DFT results

Task: estimate the DFT-PBEsol result for Cd2Rb3KCl4Br4 (Amm2, No. 38).
Answer: unit cell volume 896.7 Å³ and number of formula units Z 2

Task: estimate the DFT (LDA) result for Be6Te5O (P31m, No. 157).
Answer: unit cell volume 219.0 Å³ and number of atoms in the cell 12

Task: estimate the DFT-PBEsol result for BaBeSnO4 (Cm).
Answer: unit cell volume (Z = 2) 220.3 Å³

Task: estimate the DFT-r2SCAN result for Sn3RhY (I4mm, No. 107).
Answer: unit cell volume 243.3 Å³ and number of formula units Z 2

Task: estimate the DFT-r2SCAN result for Be4Li7Si3B (P-43m, No. 215).
Answer: unit cell volume (15 atoms) 171.3 Å³ and volume per atom 11.42 Å³

Task: estimate the PET-OMat-S (machine-learned potential) result for W2NbHfC3 (R3m, No. 160).
Answer: unit cell volume (hexagonal axes, 21 atoms) 260.0 Å³

Task: estimate the DFT-PBEsol result for TiZrHf2O8 (I-42m, No. 121).
Answer: unit cell volume (24 atoms) 259.4 Å³ and volume per atom 10.81 Å³

Task: estimate the DFT-PBEsol result for rutile titanium dioxide.
Answer: unit cell volume 61.76 Å³, number of formula units Z 2 and volume per atom 10.29 Å³